crystal	symmetry	method	distance to the next valence band [eV]
Ge3P4	P-43m	r2SCAN	0.00
KSmMgCl6	P-31c	r2SCAN+rVV10	0.00
KAgZrSe3	P2_1/m	r2SCAN+rVV10	0.33
PdGa2I8	C2/m	r2SCAN+rVV10	0.09
KPaO2Se	P4mm	r2SCAN	0.00
Rb2PbZrSe4	P2/m	r2SCAN+rVV10	0.64
LiHgPaCl6	P-31c	r2SCAN+rVV10	0.00
12R-lead iodide	-	r2SCAN+rVV10	0.26
C4H10N4O2	P2_1/c	r2SCAN+rVV10	0.00
TaP4S4Cl5	P-1	r2SCAN+rVV10	0.01
RbWSbO6	Ima2	r2SCAN	0.03
Ba2AsBr	R-3m	r2SCAN+rVV10	0.00
C5H12N2S	C2/c	r2SCAN+rVV10	0.17
C15H15FN4O4	P-1	r2SCAN+rVV10	0.01
C28H18N6	P-1	r2SCAN+rVV10	0.56
Ag2Cu2TiS4	I-42m	r2SCAN	0.06
TeSe2	R-3m	r2SCAN+rVV10	0.81
Na3Dy2YTe6	C2/m	r2SCAN+rVV10	0.00
MgZrN2	Pnma	r2SCAN	0.54
Na3Sr3BiSb2	P-62m	r2SCAN+rVV10	0.14
Bi3TiTaO9	P2_1	r2SCAN	0.17
La6WO12	R-3	r2SCAN	0.00
Na3ErBi2Se6	C2/m	r2SCAN+rVV10	0.51
BaAu2GeSeS3	P1	r2SCAN+rVV10	1.14
Rb2SnI2Br4	I4/mmm	r2SCAN+rVV10	0.00
BaCaBiI	R-3m	r2SCAN+rVV10	0.00
CaSbO3	R3	r2SCAN	1.71
Na3ReO4(OH)2	P21/m	r2SCAN	0.00
Mo2O3(PO4)2	P2_1/m	r2SCAN	0.28
Hg3S2I2	Imma	r2SCAN+rVV10	0.00
Li3PSe4	P-43m	r2SCAN+rVV10	0.02
RbTaSiS5	P-1	r2SCAN+rVV10	0.05